| Formula | Space group | Method | Unscreened free-carrier plasma energy ħω_p [eV] | Smallest eigenvalue of the unscreened plasma frequency tensor [eV] | Lowest plasmon frequency [eV] | −ε′/ε″ (633 nm) | Solar absorptance αs (opaque) [%] | Visible light transmission (VLT) through a 10 nm film [%] |
|---|---|---|---|---|---|---|---|---|
| LiPd3Al | Cmcm | r²SCAN | 6.20 | 5.99 | 16.68 | 0.75 | 32 | 35 |
| Ni2PtSe4 | P-1 | r²SCAN | 3.28 | 2.78 | 20.68 | 0.08 | 45 | 28 |